DFT results

Q: What does r2SCAN+U give for trigonal KMnCrF6 (potassium manganese chromium fluoride) (P-31c)?
A: The average Bader charge of K is 0.92 e, the average Bader charge of Mn is 1.65 e, the average Bader charge of Cr is 2.05 e and the average Bader charge of F is -0.77 e.

Task: estimate the HSE06 hybrid DFT result for Al4AsSb3 (I-42m).
Answer: calculated lowest direct bandgap 1.683 eV

Task: estimate the r2SCAN meta-GGA result for rhombohedral Mg3Li2GeSi (R3m).
Answer: electron effective mass 0.30 m0

Q: What does r2SCAN+rVV10 with HSE06 band edges give for a Eu-for-Zn substitution in cubic ordered ZnTe0.75Se0.25 (P-43m) (in the growth that favours it most)?
A: The charge-state +2 formation energy (E_F at the VB maximum) is 2.37 eV, the charge-state +1 formation energy (E_F at the VB maximum) is 1.65 eV, the charge-state 0 formation energy (E_F at the VB maximum) is 1.86 eV and the charge-state -1 formation energy (E_F at the VB maximum) is 4.70 eV.

Task: estimate the PET-OMat-S (machine-learned potential) result for rhombohedral AlIn4N2Sb3 (R3m).
Answer: minimum optical phonon frequency ω_min at the Γ point (imaginary modes negative) 21.39 cm^-1

Q: What does GGA-PBEsol give for rhombohedral Sc4IrAg2Zn intermetallic (R-3m) (at 12 GPa)?
A: The N(E) within ~0.2 eV of E_F is 0.718 states/eV per atom.

Task: estimate the HSE06 hybrid DFT result for a Ca self-interstitial in calcium-ferrite-type Co2CaO4 (remark: further charges may be stable).
Answer: (2+/+) double donor level above the valence band 1.13 eV and (2+/+) double donor level below the conduction band 2.42 eV

Q: What does HSE06 hybrid DFT give for a substitutionally disordered alloy of InAlSb (11.1% In) (F-43m)?
A: The band gap from the valence band maximum to the conduction band edge near k = (0.39, 0.39, 0.39) is 1.83 eV and the band gap from the valence band maximum to the conduction band edge at L is 1.84 eV.

Q: What does SOGGA give for cubic MgBe3Se4 (magnesium beryllium selenide) (P-43m)?
A: The v_L (polycrystal) is 5.351 km s⁻¹, the transverse elastic wave velocity in the polycrystal is 2.883 km s⁻¹ and the elastic-constant Debye temperature T_D is 359.4 K.

Task: estimate the r2SCAN meta-GGA result for trigonal cesium hexafluorohafnate (P-3m1).
Answer: bulk modulus B_0 25 GPa

Q: What does r2SCAN meta-GGA give for a (0001) slab of rhombohedral Ta14AuS2 (tantalum gold sulfide) (R-3) (top layer Ta3S, then Ta)?
A: The specific surface energy is 2.50 J m-2.

Task: estimate the r2SCAN meta-GGA result for rhombohedral ScAgSeS (R3m).
Answer: electron DOS effective mass 2.8 m0, effective density of states in the conduction band at 300 K 1.2e+20 cm⁻³, energy separation between the two lowest conduction bands 1.32 eV, hole effective mass 0.58 m0, valence band DOS mass 0.97 m0 and effective density of states for holes at T = 300 K 2.4e+19 cm⁻³

Q: What does r2SCAN meta-GGA give for La2MnPd3As4 (P-4m2)?
A: The g(E_F) is 0.37 per eV per atom.

Task: estimate the r2SCAN+rVV10 result for Ba5Bi2OS (P4/mmm).
Answer: electron DOS effective mass 0.34 m0, effective density of states in the conduction band at 300 K 4.9e+18 cm⁻³, energy separation between the two lowest conduction bands 0.29 eV, hole effective mass 0.31 m0, valence band DOS mass 0.73 m0 and effective density of states for holes at T = 300 K 1.6e+19 cm⁻³

Task: estimate the r2SCAN with HSE06 band edges result for P vacancy in IrP2 (P21/c) (site 4e at 0.34 0.62 0.13) (remark: further charges may be stable).
Answer: zero-phonon line for hole capture in charge state 0 0.66 eV, Franck–Condon relaxation energy on hole trapping by the 0 charge state 0.09 eV, vertical emission energy for radiative hole capture by the 0 state 0.57 eV and emission FWHM at 300 K for hole capture in charge state 0 0.16 eV

Task: estimate the r2SCAN meta-GGA result for argyrodite-type TiAg8S6.
Answer: electron effective mass 0.29 m0

Q: What does r2SCAN meta-GGA give for monoclinic MnCaSe2O8 (C2/m)?
A: The net magnetic moment μ is 0.42 μB per atom.

Q: What does r2SCAN+rVV10 give for rock-salt SnTe (Fm-3m) (remark: without spin-orbit coupling)?
A: The calculated electronic band gap is 0.00 eV.
Experimentally, it has a band gap of 0.18 eV (NaCl type, 300 K).

Task: estimate the G0W0 with spin-orbit coupling result for ZrGeO4 (I41/a).
Answer: calculated electronic band gap 6.33 eV

Task: estimate the r2SCAN meta-GGA result for orthorhombic Ti3InN (titanium indium nitride) (Cmcm).
Answer: C11 290 GPa, C12 73.1 GPa, C13 98.8 GPa, C22 183 GPa, C23 114 GPa and C33 257 GPa

Q: What does r2SCAN+rVV10 give for monoclinic SrSb2S4 (Cc)?
A: The electron effective mass is 0.86 m0.

Task: estimate the Boltzmann equation in PET-MAD, on a structure that the potential relaxed and DFT didn't result for LaSb3O6 (P4332) (temperature: 300).
Answer: MLIP-BTE fraction of phonon thermal conductivity arising from intermode tunneling at 300 K 31.24 %, four-phonon scattering rate normalized to the total rate for heat-carrying phonons at 300 K (BTE with MLP force constants) 7.1 %, phonon mean free path at which the normalized cumulative κ_L reaches 0.5 (BTE with an MLFF, T = 300 K) 32.6 nm, κ_L along a at 300 K (MLIP, BTE) 1.04 W/(m·K), κ_L along b at 300 K (BTE, MLIP) 1.04 W/(m·K) and lattice thermal conductivity along the c axis at 300 K (BTE, MLIP) 1.04 W/(m·K)

Q: What does r2SCAN+rVV10 give for Bi2Te2Se (P21/m)?
A: The selenium electric field gradient (V_zz) is -12.8 ×10²¹ V/m² and the (V_xx − V_yy)/V_zz at the Se site is 0.42.

Q: What does r2SCAN meta-GGA give for cubic ordered GaSb0.125As0.875 (F-43m)?
A: The formation energy from the elements is -0.41 eV per atom.